DFT results

* Ru3Pd3Al5Sn (Cmm2): MACE-MPA-0 (machine-learned potential) cell volume (Z = 2) 348.8 Å³
* Al₂Co₃Mo₃ (R32, #155): EAM (force field) cell volume (hexagonal axes, Z = 3) 355.2 Å³
* diantimony trioxide (P31c, #159): PBEsol cell volume (20 atoms) 293.9 Å³, volume per atom 14.70 Å³
* GeSe (Pmma): rev-vdW-DF2 cell volume 117.9 Å³, number of atoms in the cell 4
* SO2 (Aea2): r2SCAN+rVV10 cell volume (Z = 4) 203.5 Å³
* MgNi₂Zn₂ (P4/mbm, #127): r²SCAN cell volume (10 atoms) 131.7 Å³
* CGeSi₆ (Cm, #8): PBE cell volume (Z = 2) 290.4 Å³
* Mo₂NbTe₆ (C2/m, #12): rev-vdW-DF2 cell volume (18 atoms) 467.3 Å³, volume per atom 25.96 Å³
* LaO₆Sc₃ (R3, #146): RPBE cell volume (hexagonal axes) 398.9 Å³, number of formula units Z 3
* PbS₂Zn (P3m1, #156): r²SCAN cell volume (4 atoms) 104.8 Å³
* As₂Mg₂Sr (P3̄m1, #164): PET-OMAD-S (machine-learned potential) cell volume (5 atoms) 122.8 Å³, volume per atom 24.55 Å³
* CaF₆Mn₂ (P3̄m1, #164): r2SCAN+U cell volume 109.4 Å³, number of atoms in the cell 9
* Mg2Ga2TeS4 (P-3m1): rev-vdW-DF2 cell volume (9 atoms) 201.3 Å³
* Cu₇W (I4/mmm, #139): MACE-MPA-0 (machine-learned potential) cell volume 200.1 Å³, number of atoms in the cell 16
* Al₂InNi₄Y (R3̄m, #166): r²SCAN cell volume (hexagonal axes) 374.4 Å³, number of formula units Z 3, volume per atom 15.60 Å³
* sodium antimonite (P2₁, #4): HSE06 cell volume 128.6 Å³, number of formula units Z 2
* AgInP₂Se₆ (R3, #146): vdW-DF-cx cell volume (hexagonal axes) 714.9 Å³, number of atoms in the cell 30, volume per atom 23.83 Å³
* CaGa₄Ti₂ (I4/mmm, #139): PBEsol cell volume (14 atoms) 241.7 Å³, volume per atom 17.27 Å³
* B₃Mo₂NiV (Cmcm, #63): r2SCAN+rVV10 cell volume 275.0 Å³, number of formula units Z 4, volume per atom 9.820 Å³
* Ag₂Bi₂CaSr (P3m1, #156): HSE06+D3 cell volume (6 atoms) 155.5 Å³, volume per atom 25.92 Å³
* MgZr₃ (Pmmm, #47): optB86b-vdW cell volume (Z = 1) 88.70 Å³
* Co3CuNi4 (Cm): EAM (force field) cell volume 177.6 Å³, number of atoms in the cell 16
* TaTiW₂ (P4mm, #99): EAM (force field) cell volume 66.67 Å³, number of formula units Z 1, volume per atom 16.67 Å³
* CdCuISe (Pna2₁, #33): r2SCAN+rVV10 cell volume 443.4 Å³, number of atoms in the cell 16
* Si₈Ti₃W₄Zr (Pm, #6): MACE-MPA-0 (machine-learned potential) (remark: doubtful: it relaxed to a cell whose proportions differ from the given one's by over 8%) cell volume 235.1 Å³, number of formula units Z 1
* O-form phosphorus(V) oxide: r²SCAN cell volume (Z = 8) 708.4 Å³
* ThCr2Si2-type HoFe2Si2 (I4/mmm): r²SCAN (remark: doubtful: it relaxed to a cell whose proportions differ from the given one's by over 8%) cell volume (10 atoms) 154.0 Å³, volume per atom 15.40 Å³
* Tl2O3 (Ia-3): PBE+D3 cell volume 1222 Å³, number of atoms in the cell 80
* Br₃ClCuMg (Cm, #8): PBE+D3(BJ) cell volume (12 atoms) 289.8 Å³, volume per atom 24.15 Å³
* GePb₉Sn₂ (P3m1, #156): HSE06 cell volume 465.7 Å³, number of formula units Z 1, volume per atom 38.81 Å³
* Ga₈PbSe₂₀Zn₆ (I4̄, #82): r2SCAN+rVV10 cell volume 1688 Å³, number of formula units Z 2, volume per atom 24.12 Å³
* AgPt (Fddd, #70): r2SCAN+D3(BJ) cell volume (16 atoms) 253.6 Å³, volume per atom 15.85 Å³